Computed values

Formula  Space group  Theory  Remark  Result
BaHf(AsO₄)₂  C2/m  r²SCAN  -  net moment 0.00 μB/formula unit
RuSn₂  I4/mcm  GGA-PBEsol  -  magnetic moment 0.00 μB per formula unit
CdScHf2N2  P63/mmc  r²SCAN  -  total magnetic moment 0.00 μB/formula unit
ν-DyBO₃  P1̄  r²SCAN  4f moments left out  total spin moment 0.00 μB per formula unit
PuSb  P4/mmm  WC  other calculations of this phase find no net moment  magnetic moment 5.79 μB/formula unit
tetragonal Ni₃P  -  r²SCAN  -  magnetic moment 0.00 μB/formula unit
K2HfI6  P-3  rev-vdW-DF2  -  magnetic moment 0.00 μB per formula unit
In₃CrO₆  R3̄  r2SCAN+U  the magnetic order is undecided  total magnetic moment per formula unit 0.00 μB